Task: estimate the rev-vdW-DF2 result for monoclinic GaSbSe [Cm].
Answer: unit cell volume 354.9 Å³ and number of atoms in the cell 12